Sc4Co2In5 (P2/m)
functional: r2SCAN
remark: metallic, and in good metals electrons carry most of the heat
B/G ratio: 1.67
longitudinal speed of sound: 4.62 km s⁻¹
vt: 2.66 km s⁻¹
average elastic wave velocity vm: 2.96 km s⁻¹
characteristic Debye temperature Θ: 322 K
κph,min: 0.74 W/mK

chalcopyrite CuGaSe2 (I-42d)
functional: r2SCAN
B/G ratio: 2.16
longitudinal speed of sound: 4.51 km s⁻¹
vt: 2.41 km s⁻¹
average elastic wave velocity vm: 2.69 km s⁻¹
characteristic Debye temperature Θ: 287 K
κph,min: 0.67 W/mK
observed: Debye temperature 262 K (extrapolated to 0 K)

lanthanum lutetium oxide (LaLuO3) (No. 148)
functional: r2SCAN
B/G ratio: 2.64
longitudinal speed of sound: 5.05 km s⁻¹
vt: 2.53 km s⁻¹
average elastic wave velocity vm: 2.84 km s⁻¹
characteristic Debye temperature Θ: 339 K
κph,min: 0.90 W/mK

LaMn4Al8 (No. 139)
functional: r2SCAN
remark: metallic, and in good metals electrons carry most of the heat
B/G ratio: 1.20
longitudinal speed of sound: 6.41 km s⁻¹
vt: 4.02 km s⁻¹
average elastic wave velocity vm: 4.43 km s⁻¹
characteristic Debye temperature Θ: 521 K
κph,min: 1.3 W/mK

Rb2AgRhF6 (No. 225)
functional: r2SCAN
B/G ratio: 3.11
longitudinal speed of sound: 4.02 km s⁻¹
vt: 1.91 km s⁻¹
average elastic wave velocity vm: 2.15 km s⁻¹
characteristic Debye temperature Θ: 252 K
κph,min: 0.68 W/mK

D019 MgCd3 (P63/mmc)
functional: r2SCAN
remark: metallic, and in good metals electrons carry most of the heat
B/G ratio: 3.35
longitudinal speed of sound: 3.25 km s⁻¹
vt: 1.50 km s⁻¹
average elastic wave velocity vm: 1.69 km s⁻¹
characteristic Debye temperature Θ: 183 K
κph,min: 0.46 W/mK

LaAuIn4 (No. 63)
functional: r2SCAN
remark: metallic, and in good metals electrons carry most of the heat
B/G ratio: 3.07
longitudinal speed of sound: 3.27 km s⁻¹
vt: 1.56 km s⁻¹
average elastic wave velocity vm: 1.75 km s⁻¹
characteristic Debye temperature Θ: 178 K
κph,min: 0.41 W/mK

Ti2Rh5Al (No. 55)
functional: r2SCAN
remark: metallic, and in good metals electrons carry most of the heat
B/G ratio: 2.15
longitudinal speed of sound: 6.28 km s⁻¹
vt: 3.37 km s⁻¹
average elastic wave velocity vm: 3.76 km s⁻¹
characteristic Debye temperature Θ: 465 K
κph,min: 1.3 W/mK